Calculated properties

compound & symmetry & functional & result \\
\hline
PtZrSi & #216 & PET-MAD-S 1.6+D3(BJ) (machine-learned potential) & cell volume 225.0 Å³; number of atoms in the cell 12 \\
Zn$_{2}$V$_{6}$N & #123 & SevenNet-0 (machine-learned potential) & unit cell volume 113.8 Å³; number of atoms in the cell 9 \\